Computed values

At the r2SCAN meta-GGA level, Sc2ZrB6 (P6/mmm) shows a plasma frequency ωp of 4.89 eV, an RMS Fermi velocity of 6.07 ×10⁵ m/s, a ρλ of 13.0 ×10⁻¹⁶ Ω m², a ħω_p,min of 4.16 eV, a largest principal plasma frequency of 5.21 eV and a ρλ product along the best axis of 11.2 ×10⁻¹⁶ Ω m².